compound; symmetry; method; remark; result
La₄CoIr₃Ge₄; I-42m; r2SCAN; -; "unit cell volume 525.5 Å³; number of formula units Z 2"
Ti₄BeSi₃; I4/mcm; r2SCAN; -; volume of the unit cell (32 atoms) 454.7 Å³
AsSbNP; P3m1; PBE+D3(BJ); -; conventional cell volume (4 atoms) 80.96 Å³
Ca₂RhPt₃; R-3m; PBEsol; -; "conventional cell volume (hexagonal axes) 323.9 Å³; number of formula units Z 3"
K₂Si₄O₉ wadeite; -; AM05; -; conventional cell volume (30 atoms) 367.5 Å³
Si₉C; R3m; Tersoff (force field); -; "volume of the unit cell (hexagonal axes) 540.3 Å³; number of formula units Z 3; volume per atom 18.01 Å³"
PdAsS; Pnma; r2SCAN; -; volume of the unit cell (12 atoms) 249.1 Å³
C₁₃H₁₂Cl₂N₂OZn; P-1; r²SCAN+D3(BJ); doubtful: the cell isn't fully relaxed; cell volume V (62 atoms) 687.4 Å³
MgHgSe2; P3m1; PET-OMat-S (machine-learned potential); -; "unit cell volume 115.3 Å³; number of formula units Z 1"
Ag₂HgCl₃I; P1; r2SCAN; -; "unit-cell volume (Z = 1) 216.9 Å³; volume per atom 30.99 Å³"
LuAgS₂; I4₁md; r²SCANh; -; "conventional cell volume (16 atoms) 337.4 Å³; volume per atom 21.09 Å³"
TlAlO₂; Ima2; r2SCAN; -; volume of the unit cell (16 atoms) 239.2 Å³
TlBiO₂; P4mm; rev-vdW-DF2; -; "cell volume 80.56 Å³; number of atoms in the cell 4"
BeCrCl₄; I4/mcm; r²SCAN+U+rVV10; -; "conventional cell volume (Z = 4) 645.4 Å³; volume per atom 26.89 Å³"
K3MnInCl6; R-3m; r²SCAN+U+rVV10; -; conventional cell volume (hexagonal axes, 33 atoms) 1027 Å³
Rh₆NiPt; Cmmm; HSE06; doubtful; unit cell volume (16 atoms) 217.9 Å³